| crystal | space group | method | result |
|---|---|---|---|
| Cu6Zn2Ga | No. 12 | DFT (r2SCAN) | unscreened plasma energy of the conduction electrons 8.58 eV; minimum Drude plasma frequency over polarization directions 8.25 eV; lowest plasmon excitation energy 12.79 eV; −Re(ε)/Im(ε) at a wavelength of 633 nm 1.9; solar energy absorption of an opaque layer 20 %; T_vis of a 10 nm film 39 % |
| GaHf3N2 | No. 194 | DFT (r2SCAN) | unscreened plasma energy of the conduction electrons 3.18 eV; minimum Drude plasma frequency over polarization directions 2.99 eV; lowest plasmon excitation energy 15.81 eV; −Re(ε)/Im(ε) at a wavelength of 633 nm 0.10; solar energy absorption of an opaque layer 40 %; T_vis of a 10 nm film 18 % |
| Ti6InSb | No. 200 | DFT (r2SCAN) | unscreened plasma energy of the conduction electrons 2.68 eV; lowest plasmon excitation energy 16.63 eV; solar energy absorption of an opaque layer 44 %; T_vis of a 10 nm film 21 %; average interband ε₂ between 800 and 2500 nm 36 |
| Y2IrAs | No. 38 | DFT (r2SCAN) | unscreened plasma energy of the conduction electrons 2.29 eV; minimum Drude plasma frequency over polarization directions 0.97 eV; lowest plasmon excitation energy 14.80 eV; solar energy absorption of an opaque layer 50 %; T_vis of a 10 nm film 21 %; energy width ΔE of the hyperbolic window 0.00 eV |
| La6Ge2PTe3 | No. 12 | r²SCAN+rVV10 | unscreened plasma energy of the conduction electrons 2.62 eV; minimum Drude plasma frequency over polarization directions 2.43 eV; lowest plasmon excitation energy 10.87 eV; interband threshold energy Eib 0.59 eV; solar energy absorption of an opaque layer 67 %; T_vis of a 10 nm film 49 % |
| Cu2SnGeAs4 | I-4 | DFT (r2SCAN) | unscreened plasma energy of the conduction electrons 4.05 eV; minimum Drude plasma frequency over polarization directions 3.98 eV; lowest plasmon excitation energy 16.12 eV; solar energy absorption of an opaque layer 54 %; T_vis of a 10 nm film 50 %; energy width ΔE of the hyperbolic window 0.00 eV |
| Nb5W4Mo | P4/mmm | DFT (r2SCAN) | unscreened plasma energy of the conduction electrons 7.87 eV; minimum Drude plasma frequency over polarization directions 7.41 eV; lowest plasmon excitation energy 12.24 eV; −Re(ε)/Im(ε) at a wavelength of 633 nm 0.24; solar energy absorption of an opaque layer 33 %; T_vis of a 10 nm film 22 % |
| NbRh2Al3 | P4/mmm | DFT (r2SCAN) | unscreened plasma energy of the conduction electrons 4.38 eV; minimum Drude plasma frequency over polarization directions 4.09 eV; lowest plasmon excitation energy 19.37 eV; −Re(ε)/Im(ε) at a wavelength of 633 nm 0.12; solar energy absorption of an opaque layer 43 %; T_vis of a 10 nm film 26 % |
| LaMg2Ga4 | No. 71 | DFT (r2SCAN) | unscreened plasma energy of the conduction electrons 4.06 eV; minimum Drude plasma frequency over polarization directions 2.45 eV; lowest plasmon excitation energy 13.39 eV; solar energy absorption of an opaque layer 45 %; T_vis of a 10 nm film 20 %; energy width ΔE of the hyperbolic window 0.00 eV |
| Y3PtCu3 | No. 44 | DFT (r2SCAN) | unscreened plasma energy of the conduction electrons 3.85 eV; minimum Drude plasma frequency over polarization directions 3.53 eV; lowest plasmon excitation energy 12.54 eV; −Re(ε)/Im(ε) at a wavelength of 633 nm 0.84; solar energy absorption of an opaque layer 37 %; T_vis of a 10 nm film 42 % |
| Sr2Pt4InAs3 | No. 115 | DFT (r2SCAN) | unscreened plasma energy of the conduction electrons 4.17 eV; minimum Drude plasma frequency over polarization directions 3.06 eV; lowest plasmon excitation energy 13.71 eV; −Re(ε)/Im(ε) at a wavelength of 633 nm 0.21; solar energy absorption of an opaque layer 44 %; T_vis of a 10 nm film 39 % |
| WFeCo2 | No. 225 | DFT (r2SCAN) | unscreened plasma energy of the conduction electrons 4.32 eV; lowest plasmon excitation energy 17.70 eV; solar energy absorption of an opaque layer 46 %; T_vis of a 10 nm film 16 %; average interband ε₂ between 800 and 2500 nm 22 |
| Mg2InGa2 | No. 127 | DFT (r2SCAN) | unscreened plasma energy of the conduction electrons 7.83 eV; minimum Drude plasma frequency over polarization directions 7.08 eV; lowest plasmon excitation energy 12.57 eV; −Re(ε)/Im(ε) at a wavelength of 633 nm 1.8; solar energy absorption of an opaque layer 14 %; T_vis of a 10 nm film 15 % |
| SrMg3Ir2 | No. 191 | DFT (r2SCAN) | unscreened plasma energy of the conduction electrons 3.57 eV; minimum Drude plasma frequency over polarization directions 2.20 eV; lowest plasmon excitation energy 6.25 eV; −Re(ε)/Im(ε) at a wavelength of 633 nm 0.04; solar energy absorption of an opaque layer 42 %; T_vis of a 10 nm film 28 % |
| LaGeI | No. 164 | r²SCAN+rVV10 | unscreened plasma energy of the conduction electrons 2.79 eV; minimum Drude plasma frequency over polarization directions 0.40 eV; lowest plasmon excitation energy 10.85 eV; solar energy absorption of an opaque layer 57 %; T_vis of a 10 nm film 54 %; energy width ΔE of the hyperbolic window 0.13 eV |
| Pd2Pt6B | No. 225 | DFT (r2SCAN) | unscreened plasma energy of the conduction electrons 5.70 eV; −Re(ε)/Im(ε) at a wavelength of 633 nm 0.76; solar energy absorption of an opaque layer 26 %; T_vis of a 10 nm film 25 %; average interband ε₂ between 800 and 2500 nm 58 |